Computed values

Task: estimate the PBEsol result for MgZn2S3 (P3m1).
Answer: frequency of the lowest Γ-point optical mode (negative values denote imaginary frequencies) 55.47 cm⁻¹, average linear CTE at room temperature 5.634 ppm/°C, Grüneisen coefficient at a temperature of 300 K 0.654, constant-pressure heat capacity (Cp) at room temperature 134.16 J/(mol K) and entropy at 298.15 K 170.76 J/(mol K)